{"compound": "Nb2Hf2Sr3KO12", "space_group": "#115", "method": "r2SCAN, from the Fermi surface", "mean plasma frequency [eV]": 2.52}
{"compound": "Ni4W2Ta3", "space_group": "#123", "method": "r2SCAN, from the Fermi surface", "mean plasma frequency [eV]": 3.81}